Simulation summary

Cr$_3$MnAl$_2$ (space group P4mm) | r2SCAN meta-GGA | E$_f$: -0.15 eV per atom